With DFT-r2SCAN, we obtain for Ga4InAg3Ca2 (P-4m2) a gallium 4s occupation number per atom of 1.3, a centre of gravity of the occupied Ga 4s states with respect to the Fermi energy of -6.22 eV, a gallium 4p occupation number per atom of 2.6 and a centre of gravity of the occupied Ga 4p states with respect to the Fermi energy of -2.61 eV.

Calculations on AgIr3La2Sb4 (P-4m2) with DFT-r2SCAN yield a silver 4d occupation number per atom of 9.8, a centre of gravity of the occupied Ag 4d states with respect to the Fermi energy of -5.58 eV, an antimony 5s occupation number per atom of 1.5, a centre of gravity of the occupied Sb 5s states with respect to the Fermi energy of -10.32 eV, an antimony 5p occupation number per atom of 3.4 and a centre of gravity of the occupied Sb 5p states with respect to the Fermi energy of -4.04 eV.

With DFT-r2SCAN, we obtain for Cr2B (C2/m) a chromium 3d occupation number per atom of 5.1, a centre of gravity of the occupied Cr 3d states with respect to the Fermi energy of -2.53 eV, a boron 2p occupation number per atom of 2.6 and a centre of gravity of the occupied B 2p states with respect to the Fermi energy of -4.63 eV.

With DFT-r2SCAN, we obtain for Ga2Ag10Sr (Fmmm) a silver 4d occupation number per atom of 9.9, a centre of gravity of the occupied Ag 4d states with respect to the Fermi energy of -4.97 eV, a gallium 4s occupation number per atom of 1.3, a centre of gravity of the occupied Ga 4s states with respect to the Fermi energy of -6.72 eV, a gallium 4p occupation number per atom of 2.7 and a centre of gravity of the occupied Ga 4p states with respect to the Fermi energy of -3.48 eV.

With r2SCAN+rVV10, we obtain for C6H9N5Pd (P-1) a hydrogen 1s occupation number per atom of 0.6 and a H 1s-band center vs. VBM (occupied states) of -5.98 eV.

With DFT-r2SCAN, we obtain for Sr2PdZn5 (Cmcm) a palladium 4d occupation number per atom of 9.7, a centre of gravity of the occupied Pd 4d states with respect to the Fermi energy of -2.75 eV, a zinc 3d occupation number per atom of 10 and a centre of gravity of the occupied Zn 3d states with respect to the Fermi energy of -7.41 eV.

Calculations on GaNb2Ta (P4/mmm) with DFT-r2SCAN yield a tantalum 5d occupation number per atom of 3.9, a centre of gravity of the occupied Ta 5d states with respect to the Fermi energy of -1.94 eV, a niobium 4d occupation number per atom of 4.3, a centre of gravity of the occupied Nb 4d states with respect to the Fermi energy of -2.13 eV, a gallium 4s occupation number per atom of 1.0 and a centre of gravity of the occupied Ga 4s states with respect to the Fermi energy of -7.18 eV.

Calculations on RbCuSbCl6 (P1) with r2SCAN+U+rVV10 yield an antimony 5p occupation number per atom of 2.0, a chlorine 3p occupation number per atom of 5.5 and a Cl 3p-band center vs. VBM (occupied states) of -2.00 eV.

Calculations on C16H14N2O (P2_1/m) with r2SCAN+rVV10 yield a carbon 2p occupation number per atom of 2.7, a C 2p-band center vs. VBM (occupied states) of -5.22 eV, a hydrogen 1s occupation number per atom of 0.7, a H 1s-band center vs. VBM (occupied states) of -5.80 eV, an oxygen 2p occupation number per atom of 4.6 and an O 2p-band center vs. VBM (occupied states) of -3.92 eV.

With DFT-r2SCAN, we obtain for BaNi2SnSb (P4/nmm) a barium 5p occupation number per atom of 6.0, a centre of gravity of the occupied Ba 5p states with respect to the Fermi energy of -13.18 eV, a nickel 3d occupation number per atom of 9.0, a centre of gravity of the occupied Ni 3d states with respect to the Fermi energy of -1.53 eV, a tin 5s occupation number per atom of 1.5 and a centre of gravity of the occupied Sn 5s states with respect to the Fermi energy of -7.37 eV.

With DFT-r2SCAN, we obtain for BaEu6H2Si3B6O26 (P6mm) a barium 5p occupation number per atom of 5.9, a Ba 5p-band center vs. VBM (occupied states) of -10.65 eV, a europium 5d occupation number per atom of 1.1, a Eu 5d-band center vs. VBM (occupied states) of -3.01 eV, a europium 4f occupation number per atom of 6.2 and a Eu 4f-band center vs. VBM (occupied states) of -0.86 eV.

With r2SCAN+rVV10, we obtain for C14H10O2N2Br2 (P-1) a carbon 2p occupation number per atom of 2.7, a C 2p-band center vs. VBM (occupied states) of -5.49 eV, a hydrogen 1s occupation number per atom of 0.6, a H 1s-band center vs. VBM (occupied states) of -6.70 eV, an oxygen 2p occupation number per atom of 4.6 and an O 2p-band center vs. VBM (occupied states) of -5.29 eV.

Calculations on GdMn2O5 (Pbam) with r2SCAN+U yield an oxygen 2p occupation number per atom of 5.0 and an O 2p-band center vs. VBM (occupied states) of -3.07 eV.

With r2SCAN+rVV10, we obtain for AgTl4Na3Cl8 (R-3m) a thallium 6s occupation number per atom of 1.9, a Tl 6s-band center vs. VBM (occupied states) of -3.88 eV, a thallium 6p occupation number per atom of 0.8, a silver 4d occupation number per atom of 9.9, an Ag 4d-band center vs. VBM (occupied states) of -1.80 eV and a chlorine 3p occupation number per atom of 5.6.

With DFT-r2SCAN, we obtain for CuRh2Ni3 (Fddd) a nickel 3d occupation number per atom of 8.8, a centre of gravity of the occupied Ni 3d states with respect to the Fermi energy of -2.13 eV, a rhodium 4d occupation number per atom of 8.4, a centre of gravity of the occupied Rh 4d states with respect to the Fermi energy of -3.01 eV, a copper 3d occupation number per atom of 9.7 and a centre of gravity of the occupied Cu 3d states with respect to the Fermi energy of -2.94 eV.

With r2SCAN+rVV10, we obtain for Ca6Bi2NS (Fm-3m) a bismuth 6s occupation number per atom of 1.8, a centre of gravity of the occupied Bi 6s states with respect to the Fermi energy of -11.74 eV, a bismuth 6p occupation number per atom of 4.8, a centre of gravity of the occupied Bi 6p states with respect to the Fermi energy of -3.25 eV, a nitrogen 2p occupation number per atom of 4.9 and a centre of gravity of the occupied N 2p states with respect to the Fermi energy of -3.90 eV.

With r2SCAN+rVV10, we obtain for BiAgKCl6 (C2) a potassium 3p occupation number per atom of 6.0, a K 3p-band center vs. VBM (occupied states) of -11.69 eV, a silver 4d occupation number per atom of 9.5, an Ag 4d-band center vs. VBM (occupied states) of -3.01 eV, a bismuth 6s occupation number per atom of 2.0 and a Bi 6s-band center vs. VBM (occupied states) of -8.86 eV.

Calculations on AmRbFr2Cl6 (Fm-3m) with r2SCAN+rVV10 yield a rubidium 4p occupation number per atom of 6.0, a Rb 4p-band center vs. VBM (occupied states) of -9.69 eV, an americium 6d occupation number per atom of 1.9, an americium 5f occupation number per atom of 6.3, an Am 5f-band center vs. VBM (occupied states) of -0.63 eV and a chlorine 3p occupation number per atom of 5.6.

With r2SCAN+rVV10, we obtain for In4MgAgSe8 (R3m) a silver 4d occupation number per atom of 9.7, a centre of gravity of the occupied Ag 4d states with respect to the Fermi energy of -3.52 eV, an indium 5s occupation number per atom of 1.0, a centre of gravity of the occupied In 5s states with respect to the Fermi energy of -5.90 eV, an indium 5p occupation number per atom of 1.6 and a selenium 4p occupation number per atom of 4.7.

With DFT-r2SCAN, we obtain for thoreaulite (Ta2SnO6) an oxygen 2p occupation number per atom of 4.9 and an O 2p-band center vs. VBM (occupied states) of -3.84 eV.

Calculations on Ga2RuY (Pnma) with DFT-r2SCAN yield an yttrium 4d occupation number per atom of 2.0, a centre of gravity of the occupied Y 4d states with respect to the Fermi energy of -2.58 eV, a ruthenium 4d occupation number per atom of 7.5, a centre of gravity of the occupied Ru 4d states with respect to the Fermi energy of -2.34 eV, a gallium 4s occupation number per atom of 1.0 and a centre of gravity of the occupied Ga 4s states with respect to the Fermi energy of -7.11 eV.

Calculations on RhFeCuO4 (P4_122) with r2SCAN+U yield an oxygen 2p occupation number per atom of 5.1 and an O 2p-band center vs. VBM (occupied states) of -4.45 eV.

Calculations on C30H20Cl2 (P-1) with r2SCAN+rVV10 yield a carbon 2p occupation number per atom of 3.1, a hydrogen 1s occupation number per atom of 0.7, a H 1s-band center vs. VBM (occupied states) of -6.52 eV, a chlorine 3p occupation number per atom of 5.1 and a Cl 3p-band center vs. VBM (occupied states) of -4.16 eV.

Calculations on YCuF5 (C2/c) with r2SCAN+U yield an yttrium 4d occupation number per atom of 0.9, an Y 4d-band center vs. VBM (occupied states) of -3.20 eV, a copper 3d occupation number per atom of 9.1, a Cu 3d-band center vs. VBM (occupied states) of -2.58 eV, a fluorine 2p occupation number per atom of 5.6 and a F 2p-band center vs. VBM (occupied states) of -2.66 eV.

Calculations on ZnAu4Ca5 (P4/mmm) with DFT-r2SCAN yield a gold 5d occupation number per atom of 9.9, a centre of gravity of the occupied Au 5d states with respect to the Fermi energy of -4.72 eV, a zinc 3d occupation number per atom of 10 and a centre of gravity of the occupied Zn 3d states with respect to the Fermi energy of -7.23 eV.

Calculations on C12H12N4S2 (P-1) with r2SCAN+rVV10 yield a sulfur 3p occupation number per atom of 4.4 and a S 3p-band center vs. VBM (occupied states) of -1.48 eV.

Calculations on ZrHfBa2O6 (Fm-3m) with DFT-r2SCAN yield an oxygen 2p occupation number per atom of 5.1 and an O 2p-band center vs. VBM (occupied states) of -1.69 eV.

With DFT-r2SCAN, we obtain for Ca2AgGe3 (Fddd) a silver 4d occupation number per atom of 9.8, a centre of gravity of the occupied Ag 4d states with respect to the Fermi energy of -5.61 eV, a germanium 4s occupation number per atom of 1.5, a centre of gravity of the occupied Ge 4s states with respect to the Fermi energy of -9.03 eV, a germanium 4p occupation number per atom of 3.4 and a centre of gravity of the occupied Ge 4p states with respect to the Fermi energy of -2.98 eV.

Calculations on V3C (Pmmn) with DFT-r2SCAN yield a vanadium 3d occupation number per atom of 3.9, a centre of gravity of the occupied V 3d states with respect to the Fermi energy of -1.94 eV, a carbon 2p occupation number per atom of 3.3 and a centre of gravity of the occupied C 2p states with respect to the Fermi energy of -4.43 eV.

Calculations on IrHfInO6 (P4_2nm) with DFT-r2SCAN yield an indium 5s occupation number per atom of 0.5, an In 5s-band center vs. VBM (occupied states) of -5.78 eV, an indium 5p occupation number per atom of 0.7, an In 5p-band center vs. VBM (occupied states) of -4.47 eV, a hafnium 5d occupation number per atom of 1.6 and a Hf 5d-band center vs. VBM (occupied states) of -4.25 eV.

Calculations on C8H3ClO3 (P-1) with r2SCAN+rVV10 yield a chlorine 3p occupation number per atom of 5.0 and a Cl 3p-band center vs. VBM (occupied states) of -2.60 eV.

With DFT-r2SCAN, we obtain for InSr4O5 (I4) an indium 5s occupation number per atom of 1.2, a centre of gravity of the occupied In 5s states with respect to the Fermi energy of -4.68 eV, an indium 5p occupation number per atom of 1.0, a centre of gravity of the occupied In 5p states with respect to the Fermi energy of -4.04 eV, an oxygen 2p occupation number per atom of 5.3 and a centre of gravity of the occupied O 2p states with respect to the Fermi energy of -3.36 eV.